First-principles data

Compound  Space group  Case  Functional  Result
Ti₂WRh  P4/mmm, No. 123  -  DFT-PBEsol  lowest zone-center optical phonon frequency (negative if imaginary) 132.4 1/cm; phonon-limited in-plane resistivity ρab at room temperature 13.25 μΩ cm; ρc (phonon-limited, 300 K) 17.57 μΩ cm; total EPC strength λ 0.319; mean free path of electrons at room temperature 8.146 nm
In2B2AsSb3  P-4m2  -  DFT-r2SCAN  lowest zone-center optical phonon frequency (negative if imaginary) 29.56 1/cm
MoGa  Cmcm  -  DFT-HSE06  lowest zone-center optical phonon frequency (negative if imaginary) 16.01 1/cm
ordered Sr₁.₇₅Ca₀.₂₅N  R3m, No. 160  -  DFT-r2SCAN  lowest zone-center optical phonon frequency (negative if imaginary) 89.62 1/cm
Pt₅SiP  P4/mmm, No. 123  -  MACE-MPA-0 (machine-learned potential)  lowest zone-center optical phonon frequency (negative if imaginary) -160.0 1/cm
HfCu2Zn  P4/mmm  -  DFT-r2SCAN  lowest zone-center optical phonon frequency (negative if imaginary) 116.3 1/cm
PdAl₅  I4/mcm, No. 140  -  PET-MAD-S 1.6 (machine-learned potential)  lowest zone-center optical phonon frequency (negative if imaginary) 121.8 1/cm
IrSi₂  Pnnm, No. 58  -  MACE-MPA-0 (machine-learned potential)  lowest zone-center optical phonon frequency (negative if imaginary) 58.50 1/cm
TiNi5  Cmmm  -1% uniaxial strain along [001]  MEAM (force field)  lowest zone-center optical phonon frequency (negative if imaginary) 142.3 1/cm
Nb₂S  P4/nmm, No. 129  +1% [110] uniaxial strain  rVV10  lowest zone-center optical phonon frequency (negative if imaginary) 64.91 1/cm
Cd₃Mg₃S₅Te  P3m1, No. 156  -  SevenNet-0 (machine-learned potential)  lowest zone-center optical phonon frequency (negative if imaginary) 22.29 1/cm
AuAg₂  C2/m, No. 12  biaxial ε∥ = -2.25%, (001) plane  DFT-PBEsol  lowest zone-center optical phonon frequency (negative if imaginary) 50.79 1/cm
LaInF₆  Fm-3m, No. 225  biaxial ε∥ = +2%, (001) plane  DFT-HSE06  lowest zone-center optical phonon frequency (negative if imaginary) 57.13 1/cm
PtTe  R-3m, No. 166  biaxial ε∥ = -0.8%, (0001) plane  HSE06+D3(BJ)  lowest zone-center optical phonon frequency (negative if imaginary) 100.3 1/cm
Ba2CaLaSb2  P-4m2  on the lattice of Ba2CaScSb2  DFT-r2SCAN  lowest zone-center optical phonon frequency (negative if imaginary) -25.69 1/cm
Ta₃Mn  Cmmm, No. 65  same cell size and shape as W₃Mn  DFT-r2SCAN  lowest zone-center optical phonon frequency (negative if imaginary) 89.37 1/cm
MgZn3Se4  P-4m2  -  PET-OMat-S (machine-learned potential)  lowest zone-center optical phonon frequency (negative if imaginary) 54.27 1/cm
PtPbBiO₆  P312, No. 149  biaxial ε∥ = +1.2%, (0001) plane  DFT-PBEsol  lowest zone-center optical phonon frequency (negative if imaginary) 65.62 1/cm
HfPtZn  Cmcm  -  DFT-HSE06  lowest zone-center optical phonon frequency (negative if imaginary) 63.96 1/cm
SnGeBi2Te5  R3m  +2.4% uniaxial strain along [1-100]  rVV10  lowest zone-center optical phonon frequency (negative if imaginary) 21.45 1/cm
Mg₂Si (dimagnesium silicide)  Fm-3m, No. 225  +2.4% [001] uniaxial strain  DFT-HSE06  lowest zone-center optical phonon frequency (negative if imaginary) 242.0 1/cm
Rb₂AgAuSe₂  P-6m2, No. 187  -  DFT-PBEsol  lowest zone-center optical phonon frequency (negative if imaginary) 36.18 1/cm
NbIrPb  F-43m, No. 216  -  optB88-vdW  lowest zone-center optical phonon frequency (negative if imaginary) 152.3 1/cm
HfGe₂ (hafnium digermanide)  Cmcm, No. 63  (001) in-plane biaxial strain of +1.5%, no out-of-plane cell relaxation  PET-MAD-S 1.6 (machine-learned potential)  lowest zone-center optical phonon frequency (negative if imaginary) 67.39 1/cm
BeCdSe₂  Cm, No. 8  at 0.5 GPa  DFT-PBEsol  lowest zone-center optical phonon frequency (negative if imaginary) 37.34 1/cm; ε∞ (isotropic average) 7.020; n_avg (long-wavelength limit, mean over directions) 2.650
La₂Au₃Ag  Pmm2, No. 25  -  DFT-PBEsol  lowest zone-center optical phonon frequency (negative if imaginary) 45.29 1/cm
ordered Al₀.₅Ga₀.₅As₀.₅Sb₀.₅  Cc, No. 9  -  PET-OMAD-S (machine-learned potential)  lowest zone-center optical phonon frequency (negative if imaginary) 66.68 1/cm
Sc₂CH₂  P-3m1, No. 164  same cell size and shape as Sc₂CF₂  r²SCAN+D3(BJ)  lowest zone-center optical phonon frequency (negative if imaginary) 197.0 1/cm
Ba₄RhAsBrCl  P2/m, No. 10  +1% [010] uniaxial strain  DFT-r2SCAN  lowest zone-center optical phonon frequency (negative if imaginary) 25.39 1/cm
ScAgTe₂  P3m1, No. 156  -  DFT-PBEsol  lowest zone-center optical phonon frequency (negative if imaginary) 57.86 1/cm
alpha-arsenic(III) telluride  C2/m, No. 12  -4.5% [001] uniaxial strain  r²SCAN+D3(BJ)  lowest zone-center optical phonon frequency (negative if imaginary) 44.06 1/cm
rock-salt NbC  Fm-3m  +0.75% uniaxial strain along [111]  MEAM (force field)  lowest zone-center optical phonon frequency (negative if imaginary) 522.7 1/cm